DFT results

When hexagonal AuCa2Cu9 in P-6m2 is calculated with phonons alone in r2SCAN, at 300 K, the r2SCAN electron mean free path at 300 K is 15.4 nm. When orthorhombic SY2Zn in Cmcm is calculated with phonons alone in r2SCAN, at 300 K, the r2SCAN electron mean free path at 300 K is 3.5 nm. When hexagonal BiPd in P63/mmc is calculated with phonons alone in r2SCAN, at 300 K, the r2SCAN electron mean free path at 300 K is 9.9 nm. When trigonal B2C2OZr4 in P-3m1 is calculated with phonons alone in r2SCAN, at 300 K, the r2SCAN electron mean free path at 300 K is 17.7 nm.